First-principles data

| Compound | Space group | Theory | Result |
|---|---|---|---|
| LiNdSn2 | Cmcm | r2SCAN | ΔE_f -0.64 eV atom⁻¹ |
| La2SSeH2 | P-3m1 | HSE06 | calculated electronic band gap 2.95 eV |